Simulation summary

At the r2SCAN meta-GGA level, fluorite ThO$_{2}$ (300 K) shows a median mean free path of heat carriers of 21 nm, a median group velocity of heat-carrying phonons of 3.2 km/s and a median lifetime of heat-carrying phonons of 8.0 ps. According to MGGAC, BaMnBi$_{2}$O$_{8}$ in C2/m has a largest atomic spin magnetic moment of 2.795 Bohr magnetons. According to optB88-vdW, Ag$_{2}$CdGeSeTe$_{3}$ in Cm has an E$_{form}$ of -0.15 eV per atom. According to r2SCAN meta-GGA, Ta$_{5}$Cu in C2/m has an absorption cross section per unit volume of a small sphere in water from 400 to 700 nm of 14 μm²/μm³ and an absorption cross section per unit volume of a small sphere in water from 700 to 1350 nm of 3.7 μm²/μm³.